Crystal; Space group; Method; Remark; Calculated band gap [eV]
rhombohedral AuNbN2; R-3m; PBEsol0; doubtful: differences from other cells or methods may come from unequal k-meshes, smearings or other settings; 1.11
rhombohedral RbSmSe2; R-3m; r²SCAN+rVV10; 4f levels left out; 2.18